Formula; Symmetry; Functional; Result
CsRh4Pd6Zn4As4; No. 65; r2SCAN+rVV10; unit cell volume (Z = 2) 637.6 Å³
Ta2IrNi8; No. 12; PET-OMat-S (machine-learned potential); "unit cell volume 271.4 Å³; number of atoms in the cell 22"
ZnCo3O4; No. 186; r2SCAN+U; unit cell volume (Z = 2) 190.9 Å³
Föppl-structure LiO; -; DFT (LDA); "unit cell volume 61.55 Å³; number of atoms in the cell 8"
Y3Ir2PdIn3; No. 189; DFT-r2SCAN; "unit cell volume 191.7 Å³; number of atoms in the cell 9"
Ta4Nb7; No. 2; DFT-PBEsol; "unit cell volume 193.1 Å³; number of atoms in the cell 11"
Ba2H3Br; No. 164; BLYP; "unit cell volume 140.4 Å³; number of formula units Z 1"
Mg4ZnSnSb2; No. 160; vdW-DF-cx; unit cell volume (hexagonal axes, 24 atoms) 603.1 Å³
orthorhombic ZnSnN2; Pna21; DFT-r2SCAN; unit cell volume (Z = 4) 215.5 Å³
MgSnN2; R-3m; PET-OMat-S+D3(BJ) (machine-learned potential); "unit cell volume (hexagonal axes) 134.4 Å³; number of atoms in the cell 12"
HfTaVC2; No. 160; r2SCAN+D3(BJ)-ATM; unit cell volume (hexagonal axes, Z = 3) 185.9 Å³
Ti3TaGe2; No. 10; MACE-MPA-0 (machine-learned potential); unit cell volume (Z = 1) 96.87 Å³
AgSe2NbO7; No. 63; vdW-DF-cx; unit cell volume (Z = 4) 602.3 Å³
TiNb5Ge2; No. 38; DFT-HSE06; unit cell volume (Z = 2) 267.3 Å³
TiPdNiGa; No. 216; SevenNet-0 (machine-learned potential); "unit cell volume (16 atoms) 225.7 Å³; volume per atom 14.11 Å³"
YTlSe2; R-3m; PET-OMAD-S (machine-learned potential); "unit cell volume (hexagonal axes) 333.4 Å³; number of atoms in the cell 12"